First-principles data

With PET-OMat-S+D3(BJ) (machine-learned potential), we obtain for BiGaCl6 [R-3] (on the lattice of BiAlCl6) a bulk modulus B of 36 GPa. With r²SCAN, we obtain for H1 Ho1 O12 P4 [P21/c, #14] a bulk modulus B of 39 GPa. Calculations on InWN3 [P21/m] with r²SCAN (remark: doubtful: the cell may not be fully relaxed) yield a bulk modulus B of 88 GPa. Calculations on C2 Ca1 N2 S2 [C2/c, #15] with r²SCAN yield a bulk modulus B of 33 GPa. Calculations on Mg4ZnO5 (magnesium zinc oxide) [C2/m, #12] with r²SCAN+rVV10 yield a bulk modulus B of 175 GPa. Calculations on S3 Se1 Y4 [P63/mmc, #194] with r²SCAN yield a bulk modulus B of 94 GPa. With r²SCAN, we obtain for the Sc-Cu-Ga compound ScCuGa5 [P4/mmm, #123] a bulk modulus B of 86 GPa. Calculations on Sc3HfSi8 (scandium hafnium silicide) [Pmm2, #25] with LDA yield a bulk modulus B of 115 GPa. Calculations on Fe2AlO4 [C2/c] with r²SCAN+U yield a bulk modulus B of 189 GPa. Calculations on V2TeO7 [P212121] with r²SCAN yield a bulk modulus B of 14 GPa. With r²SCAN, we obtain for the Ti-W-Sn compound Ti6WSn [Amm2, #38] a bulk modulus B of 127 GPa. Calculations on Al1 O6 Sc1 Te1 [P-31c, #163] with r²SCAN yield a bulk modulus B of 182 GPa. Calculations on the Ru-Fe-Ga compound RuFe3Ga4 [P4/mmm, #123] with PET-OMat-S (machine-learned potential) yield a bulk modulus B of 122 GPa. Calculations on Ag2HfSn [P4/mmm] with r²SCAN yield a bulk modulus B of 107 GPa. With SevenNet-0 (machine-learned potential), we obtain for MnCoN2 [P-4m2] (1 + 1 superlattice) a bulk modulus B of 242 GPa. With r²SCAN, we obtain for Ba2AuAl6Si4 (barium gold aluminum silicide) [R-3m, #166] a bulk modulus B of 68 GPa.